Within r²SCAN, against HSE06's band edges, Zr_V in t-LaO4V is found to have a defect's donor level, below the conduction-band bottom of 3.36 eV, a defect's acceptor level, above the valence-band top of 1.22 eV, a defect's deepest level, from the nearer band edge of 1.22 eV, a peak of the defect's emission of 2.40 eV and a defect's classical barrier to capture of 1.45 eV. Within r²SCAN+rVV10, AlAsS3 [C2/m, monoclinic] is found to have a hole mass (along b) of 0.57 m_e, a hole mass (at 15° from the normal to the bc plane) of 1.2 m_e and a hole mass (at 15° from c) of 8.1 m_e. Within r2SCAN meta-GGA, VAu4 [I4/m] is found to have an elastic constant (C11) of 186 GPa, an elastic constant (C12) of 116 GPa, an elastic constant (C13) of 133 GPa, an elastic constant (C33) of 176 GPa, an elastic constant (C44) of 59.6 GPa and an elastic constant (C66) of 38.0 GPa. Within r2SCAN meta-GGA, huntite-type Al3B4O12Tb (remark: signs depend on the cell's orientation) is found to have a piezoelectric strain coefficient (d11) of 5.8 pC/N and a piezoelectric strain coefficient (d14) of -8.6 pC/N.